Calculated properties

At the r2SCAN level, Ti3Pt2Ga (space group P4/mmm) shows a CIELAB lightness of 79, an a* coordinate in CIELAB color space of 2, a b* (CIELAB color) of 3 and a chroma (C*_ab) of 4.
According to r2SCAN, Ti4ZnGe7 (space group I-4m2) has a CIELAB lightness of 79, an a* coordinate in CIELAB color space of -2, a b* (CIELAB color) of 1 and a chroma (C*_ab) of 2.
According to r²SCAN+rVV10, BiNiTe (space group P3m1) has a CIELAB lightness of 83, an a* coordinate in CIELAB color space of -5, a b* (CIELAB color) of 3 and a chroma (C*_ab) of 5.
According to r²SCAN+rVV10, Ca2InBiSb (space group P2_1/m) has a CIELAB lightness of 71, an a* coordinate in CIELAB color space of 3, a b* (CIELAB color) of 3 and a chroma (C*_ab) of 4.
At the r2SCAN level, BaRuSn4 (space group I4/mcm) shows a CIELAB lightness of 67, an a* coordinate in CIELAB color space of 3, a b* (CIELAB color) of -9 and a chroma (C*_ab) of 9.
At the r2SCAN level, AgAl3 (space group P-1) shows a CIELAB lightness of 90, an a* coordinate in CIELAB color space of 1, a b* (CIELAB color) of -1 and a chroma (C*_ab) of 2.
At the r2SCAN level, YPd2In7 (space group I4/mmm) shows a CIELAB lightness of 86, an a* coordinate in CIELAB color space of -1, a b* (CIELAB color) of 3 and a chroma (C*_ab) of 3.
According to r2SCAN, La3MgPd8 (space group R3m) has a CIELAB lightness of 76, an a* coordinate in CIELAB color space of 2, a b* (CIELAB color) of 0.00 and a chroma (C*_ab) of 2.
According to r2SCAN, Y2ZnIn3 (space group Fmmm) has a CIELAB lightness of 79, an a* coordinate in CIELAB color space of -2, a b* (CIELAB color) of 1 and a chroma (C*_ab) of 2.
According to r2SCAN, FeCo5In4 (space group P4/mmm) has a CIELAB lightness of 78, an a* coordinate in CIELAB color space of -4, a b* (CIELAB color) of 5 and a chroma (C*_ab) of 6.
According to r2SCAN, Ra2EuWO6 (space group Fm-3m) has a CIELAB lightness of 39, an a* coordinate in CIELAB color space of -2, a b* (CIELAB color) of -7 and a chroma (C*_ab) of 7.
According to r2SCAN, LiAcPt2Si2 (space group P-3m1) has a CIELAB lightness of 76, an a* coordinate in CIELAB color space of -6, a b* (CIELAB color) of 4 and a chroma (C*_ab) of 7.
At the r2SCAN level, FeB-type YPt shows a CIELAB lightness of 71, an a* coordinate in CIELAB color space of 1, a b* (CIELAB color) of -6 and a chroma (C*_ab) of 6.
At the r²SCAN+rVV10 level, Rb8PaO6 (space group R-3) shows a CIELAB lightness of 39, an a* coordinate in CIELAB color space of -10, a b* (CIELAB color) of -4 and a chroma (C*_ab) of 11.
At the r2SCAN level, CaHg4F12 (space group I4/mmm) shows a CIELAB lightness of 28, an a* coordinate in CIELAB color space of -6, a b* (CIELAB color) of -3 and a chroma (C*_ab) of 7.
At the r2SCAN level, La2Pd4Zn5 (space group Fmmm) shows a CIELAB lightness of 77, an a* coordinate in CIELAB color space of 6, a b* (CIELAB color) of 2 and a chroma (C*_ab) of 6.
At the r2SCAN level, LaRhSi (space group P2_13) shows a CIELAB lightness of 78, an a* coordinate in CIELAB color space of 1, a b* (CIELAB color) of 8 and a chroma (C*_ab) of 9.
At the r2SCAN level, LiIrIn2 (space group Fm-3m) shows a CIELAB lightness of 70, an a* coordinate in CIELAB color space of 1, a b* (CIELAB color) of 3 and a chroma (C*_ab) of 3.
According to r2SCAN, HfRu6Al5 (space group Immm) has a CIELAB lightness of 65, an a* coordinate in CIELAB color space of 3, a b* (CIELAB color) of -5 and a chroma (C*_ab) of 6.
At the r2SCAN level, Pd4BiAs (space group C2/c) shows a CIELAB lightness of 78, an a* coordinate in CIELAB color space of 1, a b* (CIELAB color) of 3 and a chroma (C*_ab) of 3.
At the r2SCAN level, HfIr2 (space group C2/m) shows a CIELAB lightness of 77, an a* coordinate in CIELAB color space of 0.00, a b* (CIELAB color) of -2 and a chroma (C*_ab) of 2.
At the r2SCAN level, NiSb2 (space group Pnnm) shows a CIELAB lightness of 84, an a* coordinate in CIELAB color space of 0.00, a b* (CIELAB color) of 0.00 and a chroma (C*_ab) of 0.00.
At the r²SCAN+rVV10 level, K3Ag2Cl6 (space group I4/mmm) shows a CIELAB lightness of 31, an a* coordinate in CIELAB color space of -10, a b* (CIELAB color) of 12 and a chroma (C*_ab) of 15.